DFT results

compound & symmetry & system & functional & remark & result \\
\hline
1T-TiTe2 & P-3m1, No. 164 & - & r2SCAN+rVV10 & metallic, and in good metals electrons carry most of the heat & electronic thermal conductivity by Wiedemann Franz at 300 K (r2SCAN) 8.3 W/(m K); bulk over shear modulus 1.51; longitudinal sound speed 3.08 km/s; transverse sound speed 1.83 km/s; mean sound speed 2.02 km/s; Debye temperature 200 K; minimum lattice thermal conductivity 0.41 W/(m K) \\
YPd2Si2 & I4/mmm, No. 139 & - & DFT (r2SCAN) & - & width of hyperbolic range 0.00 eV; mean interband ε2 from 800 to 2500 nm 27 \\
C19H11Cl2CuN3OS2 & P-1, No. 2 & - & r2SCAN+rVV10 & - & electrons per atom (filled shells, Cu 3d) 9.3; band centre from the valence band top (filled shells, Cu 3d) -2.35 eV; electrons per atom (filled shells, C 2p) 2.6; band centre from the valence band top (filled shells, C 2p) -5.25 eV; electrons per atom (filled shells, O 2p) 4.2; band centre from the valence band top (filled shells, O 2p) -5.76 eV \\
La2Pd2O5 & P4_2/m, No. 84 & at 300 kelvin & DFT (r2SCAN) & - & lattice thermal conductivity 8.4 W/(m K); isotopically pure lattice thermal conductivity 8.6 W/(m K); lattice thermal conductivity in 100 nm grains 4.9 W/(m K); lattice thermal diffusivity 3.5 mm²/s; isochoric heat capacity 2.41 MJ/(m³ K); heat capacity weighted anharmonic linewidth percent of frequency 1.1 \\
scheelite-type KTcO4 & - & - & DFT (r2SCAN) & - & rms displacement at 298 K (K, c) 0.136 Å; rms displacement at 298 K (K, perpendicular to c) 0.149 Å; rms displacement at 298 K (Tc, c) 0.128 Å; rms displacement at 298 K (Tc, perpendicular to c) 0.122 Å; rms displacement at 298 K (O, c) 0.160 Å; rms displacement at 298 K (O, perpendicular to c) 0.158 Å \\
C14H17NO3S & P2_1, No. 4 & - & r2SCAN+rVV10 & - & energy above hull 142 meV/atom; cohesive energy 4.80 eV/atom; density 1.46 g/cm³ \\
LiAg2MnCl6 & P1 & - & r2SCAN+U & - & formation energy -1.16 eV/atom \\
Ba3SrTa2Mo2O12 & Pn-3m & - & hybrid DFT (HSE06) & - & calculated band gap 1.35 eV \\
KBaInTe2 & R3m, No. 160 & - & at 0 K, r2SCAN & - & largest clamped Pockels coefficient r 12.18 pm/V; largest clamped n³r 185.4 pm/V; largest clamped n³r over the permittivity along the field 15.58 pm/V \\
Mg3PdGa12 & P4/mmm, No. 123 & - & DFT (r2SCAN) & - & states at the Fermi level 0.38 per eV per atom \\
film of Cu(111) [Fm-3m] on MgO2H2(0001) [P-3m1] & - & - & r2SCAN+rVV10 & - & shortest distance across 2.20 Å; interface dipole 1.15 eV \\
Mg3Ir3Si8 & F-43m, No. 216 & - & DFT (r2SCAN) & metallic, and in good metals electrons carry most of the heat & bulk over shear modulus 2.28; longitudinal sound speed 5.86 km/s; transverse sound speed 3.08 km/s; mean sound speed 3.45 km/s; Debye temperature 406 K; minimum lattice thermal conductivity 1.0 W/(m K) \\